Formula, Symmetry, Functional, Result
MgTi₂Rh₃, "P4/mmm, #123", r²SCAN, dNN(Ti–Rh) 2.59 Å; dNN(Mg–Rh) 2.76 Å
Ti2CoIrSb2, Pm, r²SCAN, dNN(Ti–Co) 2.50 Å; dNN(Co–Sb) 2.52 Å; dNN(Ti–Ir) 2.61 Å
Zr6PtP2, P-62m, r²SCAN, dNN(Zr–Pt) 2.67 Å; dNN(Zr–P) 2.77 Å
Mn3Ti3Se8, R-3m, r²SCAN, dNN(Mn–Se) 2.48 Å; dNN(Ti–Se) 2.60 Å